Simulation summary

Q: What does r²SCAN give for BaSr2F8 [Immm]?
A: The C11 is 108 GPa, the C12 is 54.0 GPa, the C13 is 27.6 GPa, the C22 is 82.2 GPa, the C23 is 52.8 GPa and the C33 is 119 GPa.

Q: What does r²SCAN give for Mn14FeCo [P4/mmm]?
A: The C11 is 169 GPa, the C12 is -22.0 GPa, the C13 is 60.6 GPa, the C33 is 118 GPa, the C44 is 93.4 GPa and the C66 is 32.6 GPa.

Task: estimate the r²SCAN result for KNaEuTaO5 [P4/nmm].
Answer: C11 193 GPa, C12 37.8 GPa, C13 47.3 GPa, C33 117 GPa, C44 32.5 GPa and C66 34.6 GPa

Q: What does r²SCAN give for Y3AlO6 [R-3]?
A: The C15 is 15.3 GPa.

Task: estimate the r²SCAN result for SrMg4In8 [I4/mmm].
Answer: C11 61.3 GPa, C12 38.7 GPa, C13 30.3 GPa, C33 58.6 GPa, C44 13.5 GPa and C66 14.5 GPa

Q: What does r²SCAN give for Na2Cu2Si4O11·2H2O [P-1]?
A: The C11 is 171 GPa, the C12 is 38.2 GPa, the C13 is 50.8 GPa, the C22 is 156 GPa, the C23 is 37.5 GPa and the C33 is 99.3 GPa.

Q: What does r²SCAN give for Hf2NbCu [P4/mmm] (remark: elastically unstable)?
A: The C11 is 131 GPa, the C12 is 169 GPa, the C13 is 112 GPa, the C33 is 130 GPa, the C44 is 64.6 GPa and the C66 is 49.6 GPa.

Q: What does r2SCAN+rVV10 give for Ca3P [P21/m]?
A: The C11 is 51.8 GPa, the C12 is 6.0 GPa, the C13 is 12.9 GPa, the C22 is 79.4 GPa, the C23 is 17.8 GPa and the C33 is 42.7 GPa.

Q: What does r²SCAN give for La3YN4 [P2/c]?
A: The C11 is 247 GPa, the C12 is 85.7 GPa, the C13 is 83.9 GPa, the C22 is 232 GPa, the C23 is 75.7 GPa and the C33 is 237 GPa.

Task: estimate the r2SCAN+U result for Co2Ti3Nb(PO4)6 [R3].
Answer: C15 0.4 GPa

Task: estimate the r²SCAN result for YPd4Cu2Ga [R-3m] (remark: elastically unstable).
Answer: C11 192 GPa, C12 135 GPa, C13 103 GPa, C33 150 GPa, C44 7.0 GPa and C14 -31.5 GPa

Task: estimate the r2SCAN+rVV10 result for Hf2CBi2 [R-3m].
Answer: C11 200 GPa, C12 70.0 GPa, C13 14.0 GPa, C33 66.2 GPa, C44 5.4 GPa and C14 -3.8 GPa

Task: estimate the r2SCAN+rVV10 result for La8AsSe3S4 [R-3m].
Answer: C11 134 GPa, C12 43.3 GPa, C13 63.0 GPa, C33 115 GPa, C44 65.4 GPa and C14 -28.7 GPa

Task: estimate the r²SCAN result for Mg15ZnO16 [P4/mmm].
Answer: C11 355 GPa, C12 50.2 GPa, C13 99.8 GPa, C33 306 GPa, C44 152 GPa and C66 102 GPa

Task: estimate the r²SCAN result for Sc4GeBiSe2 [P2/m].
Answer: C44 55.8 GPa, C55 55.4 GPa, C66 50.5 GPa, C15 -12.9 GPa, C25 11.8 GPa and C35 3.4 GPa

Q: What does r²SCAN give for SrBi2F8 [C2/m] (remark: elastically unstable)?
A: The C44 is 8.5 GPa, the C55 is 28.3 GPa, the C66 is -24.4 GPa, the C15 is 2.2 GPa, the C25 is 1.1 GPa and the C35 is -11.1 GPa.